First-principles data

- Na2InBiI6 (space group R3, No. 146): r²SCAN unit-cell parameter a 8.062 angstrom, c 22.39 angstrom
- Pb5Hf3Ti2O15 (space group R3m), at 15 GPa: HSE06 unit-cell parameter a 5.580 angstrom, c 34.41 angstrom, calculated density 10.24 g cm⁻³, mean NN distance 2.045 angstrom, minimum first-shell coordination distance d_min of Pb 2.465 angstrom, maximum distance from Pb to its first-shell neighbors 2.540 angstrom
- TiFe4In (space group F-43m, No. 216), (111) biaxial strain, ε = +2.4%: PBEsol (remark: doubtful) unit-cell parameter a 6.814 angstrom, calculated density 8.112 g cm⁻³, mean NN distance 2.506 angstrom, minimum first-shell coordination distance d_min of In 2.781 angstrom, maximum distance from In to its first-shell neighbors 2.969 angstrom, (111) out-of-plane strain -1.655 %